Computed values

Task: estimate the GAM result for rhombohedral LaCoH6 [R-3m, No. 166].
Answer: volume of the conventional unit cell (hexagonal axes) 212.5 Å³ and number of atoms in the cell 24

Task: estimate the DFT (PBEsol) result for rhombohedral InGaO2 [R-3m, No. 166].
Answer: volume of the conventional unit cell (hexagonal axes) 152.0 Å³, number of formula units Z 3 and volume per atom 12.67 Å³

Task: estimate the r2SCAN+D4 result for monoclinic AgHg2F3 [C2/m, No. 12].
Answer: volume of the conventional unit cell (Z = 4) 402.7 Å³ and volume per atom 16.78 Å³

Q: What does r2SCAN meta-GGA give for hexagonal Ba5Y2Al2ZrO13 [P63/mmc, No. 194]?
A: The volume of the conventional unit cell (Z = 2) is 774.6 Å³.

Task: estimate the HSE06 hybrid DFT result for monoclinic MgHgSe2 [Cm, No. 8].
Answer: volume of the conventional unit cell 445.6 Å³ and number of formula units Z 4

Task: estimate the MACE-MPA-0 (machine-learned potential) result for delafossite AuAlO2 [R-3m, No. 166].
Answer: volume of the conventional unit cell (hexagonal axes) 135.9 Å³, number of atoms in the cell 12 and volume per atom 11.32 Å³

Task: estimate the HSE06 hybrid DFT result for orthorhombic CsRbNiF5 [Imm2, No. 44].
Answer: volume of the conventional unit cell 336.5 Å³, number of formula units Z 2 and volume per atom 21.03 Å³

Task: estimate the RPBE result for trigonal GeTi3O8 [P3, No. 143].
Answer: volume of the conventional unit cell 269.6 Å³ and number of atoms in the cell 12

Task: estimate the PBE+U result for Sr2CoReO6 [I4/m].
Answer: volume of the conventional unit cell (20 atoms) 253.6 Å³

Q: What does PBE+D3(BJ) give for cubic elemental selenium [Pm-3m, No. 221]?
A: The volume of the conventional unit cell is 21.78 Å³, the number of atoms in the cell is 1 and the volume per atom is 21.78 Å³.

Q: What does DFT (PBE) give for Ta2NbCN2 [Imm2]?
A: The volume of the conventional unit cell is 283.1 Å³, the number of formula units Z is 4 and the volume per atom is 11.80 Å³.

Q: What does HSE06 hybrid DFT give for cubic Ta2WMo [Fm-3m, No. 225]?
A: The volume of the conventional unit cell is 266.0 Å³, the number of formula units Z is 4 and the volume per atom is 16.62 Å³.

Task: estimate the DFT (PBE) result for orthorhombic Cr3MnNi2B4 [Cmcm, No. 63].
Answer: volume of the conventional unit cell (Z = 4) 352.4 Å³

Q: What does r2SCAN+rVV10 give for RuSe2 [C2/m]?
A: The volume of the conventional unit cell (Z = 8) is 479.3 Å³.

Q: What does DFT (PBEsol) give for rhombohedral Pb4SnS5 [R-3m, No. 166]?
A: The volume of the conventional unit cell (hexagonal axes) is 758.7 Å³ and the number of atoms in the cell is 30.

Task: estimate the DFT (PBEsol) result for hexagonal RbTiBr3 [P63/mmc, No. 194].
Answer: volume of the conventional unit cell (10 atoms) 287.5 Å³ and volume per atom 28.75 Å³

Task: estimate the vdW-DF-C09 result for trigonal Cd3HgZn2Te6 [P3m1, No. 156].
Answer: volume of the conventional unit cell 393.2 Å³, number of formula units Z 1 and volume per atom 32.77 Å³

Q: What does DFT (PBE) give for Hf3Ti5N8 [P4mm]?
A: The volume of the conventional unit cell is 168.3 Å³ and the number of formula units Z is 1.

Q: What does r2SCAN meta-GGA give for cubic YAuPb [F-43m, No. 216]?
A: The volume of the conventional unit cell (Z = 4) is 313.9 Å³.

Q: What does DFT-LDA give for tetragonal YSnAs2 [P4/mmm, No. 123]?
A: The volume of the conventional unit cell (Z = 1) is 93.45 Å³.

Task: estimate the DFT (PBEsol) result for tetragonal IrTaO4 [I41md, No. 109].
Answer: volume of the conventional unit cell 269.6 Å³ and number of formula units Z 4

Q: What does DFT (PBE) give for tetragonal Pb3HgS2Te2 [P4/mmm, No. 123]?
A: The volume of the conventional unit cell is 244.4 Å³, the number of atoms in the cell is 8 and the volume per atom is 30.56 Å³.

Q: What does r2SCAN meta-GGA give for tetragonal Cs3SrH5 [P4/mmm, No. 123]?
A: The volume of the conventional unit cell (Z = 1) is 252.6 Å³.

Q: What does HSEsol give for TiP-type molybdenum monocarbide?
A: The volume of the conventional unit cell (Z = 4) is 80.64 Å³ and the volume per atom is 10.08 Å³.

Task: estimate the r2SCAN+rVV10 result for triclinic Tl2SiTe3 [P-1, No. 2].
Answer: volume of the conventional unit cell (Z = 2) 406.4 Å³ and volume per atom 33.87 Å³

Q: What does r2SCAN meta-GGA give for tetragonal HfPd5Pb2 [I4/mmm, No. 139]?
A: The volume of the conventional unit cell is 319.7 Å³, the number of atoms in the cell is 16 and the volume per atom is 19.98 Å³.

Task: estimate the r2SCAN meta-GGA result for monoclinic Cs2LiPS4 [C2, No. 5].
Answer: volume of the conventional unit cell 490.7 Å³ and number of formula units Z 2

Task: estimate the revPBE result for elpasolite Cs2NaScF6 [Fm-3m, No. 225].
Answer: volume of the conventional unit cell (40 atoms) 763.5 Å³

Task: estimate the DFT (PBEsol) result for trigonal TaHfC2 [P-3m1, No. 164].
Answer: volume of the conventional unit cell 48.86 Å³ and number of atoms in the cell 4

Task: estimate the PET-OMat-S (machine-learned potential) result for tetragonal WRu [P4/mmm, No. 123].
Answer: volume of the conventional unit cell 30.05 Å³ and number of formula units Z 1

Task: estimate the DFT (PBEsol) result for tetragonal RuCo2Pt3Ni2 [P4mm, No. 99].
Answer: volume of the conventional unit cell 100.9 Å³ and number of formula units Z 1

Task: estimate the r2SCAN meta-GGA result for LiFe2Pd4Cu [R-3m].
Answer: volume of the conventional unit cell (hexagonal axes, Z = 3) 323.0 Å³